With PBEsol, we obtain for spinel TiS2 a unit cell volume of 889.1 Å³ and a number of formula units Z of 16. Calculations on Ti2Sn (P63/mmc) with PET-OMat-S (machine-learned potential) yield a unit cell volume (Z = 2) of 110.5 Å³. Calculations on Ti5Ta4Pt (P4/mmm) with MACE-MPA-0 (machine-learned potential) yield a unit cell volume of 170.8 Å³ and a number of atoms in the cell of 10. With r²SCAN, we obtain for Rb2SrCd2O4 (C2/m) a unit cell volume of 358.7 Å³ and a number of atoms in the cell of 18. With r²SCAN, we obtain for LaYO3 (Cm) a unit cell volume (Z = 6) of 460.8 Å³. With r²SCAN, we obtain for Ni4VSi3 (Cmm2) a unit cell volume of 180.4 Å³ and a number of atoms in the cell of 16. With MS2, we obtain for L12 CuPt3 (Pm-3m) a unit cell volume (4 atoms) of 56.38 Å³. Calculations on YNi3Be (Pm-3m) with r²SCAN yield a unit cell volume (Z = 1) of 67.00 Å³ and a volume per atom of 13.40 Å³.